r2SCAN+D3(BJ) gives Se in P3221 a volume of the conventional unit cell (9 atoms) of 256.2 Å³.
HSE06 hybrid DFT gives SrTlO2Br in P21/m a unit cell volume (10 atoms) of 249.8 Å³.
MACE-MPA-0 (machine-learned potential) predicts that trigonal B3GaN4 in P3m1, No. 156 has a conventional cell volume of 57.04 Å³ and a number of atoms in the cell of 8.
MS2 predicts that D03 Cu3Sb has a cell volume (Z = 4) of 228.8 Å³.
r2SCAN+rVV10 predicts that monoclinic CuWF8 in C2/c, No. 15 has a volume of the unit cell of 486.0 Å³, a number of atoms in the cell of 40 and a volume per atom of 12.15 Å³.
GFN1-xTB (tight binding) gives monoclinic AlAs in C2/m, No. 12 a cell volume V of 188.3 Å³ and a number of formula units Z of 4.
MACE-MPA-0 (machine-learned potential) gives hexagonal BaSn3O4 in P-62c, No. 190 a volume of the conventional unit cell of 321.2 Å³, a number of atoms in the cell of 16 and a volume per atom of 20.08 Å³.
PET-OMAD-S (machine-learned potential) gives rhombohedral Pb2SSe in R-3m, No. 166 a cell volume V (hexagonal axes, 12 atoms) of 324.6 Å³.
HSE06 hybrid DFT predicts that rhombohedral BaCN2 has a volume of the unit cell (hexagonal axes) of 1462 Å³ and a number of formula units Z of 18.
GFN1-xTB (tight binding) gives rhombohedral CSi7 in R3m, No. 160 a unit cell volume (hexagonal axes, Z = 3) of 462.8 Å³.
SevenNet-0 (machine-learned potential) predicts that LaZnSn2 in P4/nmm has a unit-cell volume (Z = 2) of 210.7 Å³.
r2SCAN+rVV10 predicts that ThAsSe in P4/nmm has a volume of the unit cell (6 atoms) of 144.7 Å³.
r2SCAN+rVV10 gives V3Al in Cmcm a cell volume V of 217.7 Å³ and a number of formula units Z of 4.
rigid-ion Morse (force field) gives θ-Al2O3 a cell volume (Z = 4) of 178.7 Å³ and a volume per atom of 8.935 Å³.
r2SCAN meta-GGA predicts that trigonal Li2HfN2 in P-3m1, No. 164 has a unit-cell volume of 49.14 Å³ and a number of formula units Z of 1.
r2SCAN meta-GGA gives zinc-blende GaN a unit cell volume (8 atoms) of 91.36 Å³.
r2SCAN meta-GGA predicts that tetragonal LiGaAl in I41/amd, No. 141 has a cell volume (Z = 8) of 374.6 Å³ and a volume per atom of 15.61 Å³.
r2SCAN meta-GGA gives tetragonal HgTl2Cl2 in I4/mmm, No. 139 a unit cell volume (10 atoms) of 363.0 Å³.
MACE-MPA-0+D3(BJ) (machine-learned potential) gives orthorhombic InAlN2 in Pmn21, No. 31 a cell volume of 101.7 Å³ and a number of atoms in the cell of 8.
HSE06 hybrid DFT gives rhombohedral RbYIn2F6 in R3, No. 146 (remark: doubtful) a unit-cell volume (hexagonal axes) of 716.8 Å³ and a number of atoms in the cell of 30.
DFT (PBEsol) gives rhombohedral V6NO in R-3, No. 148 a volume of the unit cell (hexagonal axes) of 266.1 Å³ and a number of atoms in the cell of 24.
MACE-MPA-0 (machine-learned potential) gives monoclinic Ag2InGaO4 in P2/m, No. 10 a conventional cell volume of 111.6 Å³ and a number of formula units Z of 1.
MACE-MPA-0 (machine-learned potential) predicts that Zr3FeCo2Ga3 in P-62m has a unit cell volume (Z = 1) of 140.3 Å³ and a volume per atom of 15.59 Å³.
DFT (PBEsol) gives tetragonal RhPdZnAl in P4mm, No. 99 a volume of the unit cell of 53.80 Å³ and a number of formula units Z of 1.
r2SCAN+rVV10 predicts that Ba2PtZn in R3m has a unit-cell volume (hexagonal axes) of 440.2 Å³ and a number of formula units Z of 3.
r2SCAN meta-GGA gives orthorhombic Ba2NbO3N in Cmcm, No. 63 a cell volume V of 457.5 Å³, a number of atoms in the cell of 28 and a volume per atom of 16.34 Å³.
PET-OMAD-S (machine-learned potential) gives B1 ZnO a cell volume V (8 atoms) of 77.71 Å³.
PET-MAD-S 1.6 (machine-learned potential) gives trigonal Li2TiF6 in P-31m, No. 162 a cell volume (9 atoms) of 90.25 Å³.
HSE06 hybrid DFT gives orthorhombic AgCuS in Cmcm, No. 63 a cell volume of 230.6 Å³ and a number of formula units Z of 4.
GFN1-xTB (tight binding) gives Si6CGe5 in P3m1 a unit cell volume (12 atoms) of 251.3 Å³ and a volume per atom of 20.94 Å³.
r2SCAN meta-GGA predicts that GaBNP in P3m1 has a cell volume V (4 atoms) of 47.16 Å³.
r2SCAN meta-GGA gives Ti2Al in Cmcm a unit-cell volume (12 atoms) of 197.9 Å³.